According to r2SCAN, CuBe [P2_13] has an elastic shear modulus of 26 GPa and a Young's modulus E of 75 GPa.
At the r2SCAN level, Sc2Ni2Cu [Immm] shows an elastic shear modulus of 34.2 GPa, a Young's modulus E of 93.8 GPa, a Poisson's ratio (μ) of 0.37, a theoretical density of 5.91 g/cc, a bulk modulus −V(∂P/∂V) of 121 GPa and a universal anisotropy index A^U of 1.0.
According to r2SCAN, SrHfPt2 [P4/mmm] has an elastic shear modulus of 40.8 GPa, a Young's modulus E of 108 GPa, a Poisson's ratio (μ) of 0.32, a theoretical density of 12.7 g/cc, a bulk modulus −V(∂P/∂V) of 101 GPa and a universal anisotropy index A^U of 0.23.
According to r2SCAN, Na4ThW4O16 [I4_1/a] has an elastic shear modulus of 18.9 GPa, a Young's modulus E of 49.9 GPa, a Poisson's ratio (μ) of 0.32, a theoretical density of 5.62 g/cc, a bulk modulus −V(∂P/∂V) of 45.6 GPa and a universal anisotropy index A^U of 0.21.
According to r2SCAN+U, olivine MgMnGeO4 has an elastic shear modulus of 56.1 GPa, a Young's modulus E of 146 GPa, a Poisson's ratio (μ) of 0.30, a theoretical density of 4.40 g/cc, a bulk modulus −V(∂P/∂V) of 119 GPa and a universal anisotropy index A^U of 0.43.
At the r2SCAN level, BaPt4Sn12 [Im-3] shows an elastic shear modulus of 18.4 GPa, a Young's modulus E of 51.5 GPa, a Poisson's ratio (μ) of 0.40, a theoretical density of 9.05 g/cc, a bulk modulus −V(∂P/∂V) of 82.9 GPa and a universal anisotropy index A^U of 3.0.
According to r2SCAN, Ti2SiAs3 [P-4m2] has an elastic shear modulus of 74.7 GPa, a Young's modulus E of 187 GPa, a Poisson's ratio (μ) of 0.25, a theoretical density of 5.98 g/cc, a bulk modulus −V(∂P/∂V) of 127 GPa and a universal anisotropy index A^U of 0.83.
At the r2SCAN level, Ag3RuF7 [Cm] shows an elastic shear modulus of 16.2 GPa, a Young's modulus E of 43.1 GPa, a Poisson's ratio (μ) of 0.33, a theoretical density of 6.11 g/cc, a bulk modulus −V(∂P/∂V) of 32.9 GPa and a universal anisotropy index A^U of 1.8.
According to r2SCAN, V2CoRuGeAs [P21/m] has an elastic shear modulus of 88 GPa and a Young's modulus E of 226 GPa.
According to r2SCAN, CoAlGe [Pnma] has an elastic shear modulus of 76.6 GPa, a Young's modulus E of 194 GPa, a Poisson's ratio (μ) of 0.26, a theoretical density of 6.18 g/cc, a bulk modulus −V(∂P/∂V) of 134 GPa and a universal anisotropy index A^U of 0.27.
According to r2SCAN, YIr2Ge2 [P4/nmm] has an elastic shear modulus of 52.8 GPa, a Young's modulus E of 144 GPa, a Poisson's ratio (μ) of 0.36, a theoretical density of 11.6 g/cc, a bulk modulus −V(∂P/∂V) of 176 GPa and a universal anisotropy index A^U of 0.03.
According to r2SCAN, La3CuO6 [Cmc21] has an elastic shear modulus of 38.7 GPa, a Young's modulus E of 105 GPa, a Poisson's ratio (μ) of 0.35, a theoretical density of 6.05 g/cc, a bulk modulus −V(∂P/∂V) of 115 GPa and a universal anisotropy index A^U of 0.52.
At the r2SCAN level, Sr2ScNbO6 [P21/c] shows an elastic shear modulus of 89 GPa and a Young's modulus E of 225 GPa.
In the lab, Ba3GeO5 (tetragonal) shows a density of 5.79 g/cm³. According to r2SCAN, Ba3GeO5 [I4/mcm] has an elastic shear modulus of 39.3 GPa, a Young's modulus E of 101 GPa, a Poisson's ratio (μ) of 0.28, a theoretical density of 6.02 g/cc, a bulk modulus −V(∂P/∂V) of 77.2 GPa and a universal anisotropy index A^U of 0.41.
At the r2SCAN level, LaPt3 [R-3m] shows an elastic shear modulus of 56.6 GPa, a Young's modulus E of 153 GPa, a Poisson's ratio (μ) of 0.35, a theoretical density of 15.6 g/cc, a bulk modulus −V(∂P/∂V) of 171 GPa and a universal anisotropy index A^U of 0.26.
At the r2SCAN level, MnPd5In4 [P4/mmm] shows an elastic shear modulus of 34.6 GPa, a Young's modulus E of 95.6 GPa, a Poisson's ratio (μ) of 0.38, a theoretical density of 10.2 g/cc, a bulk modulus −V(∂P/∂V) of 134 GPa and a universal anisotropy index A^U of 3.3.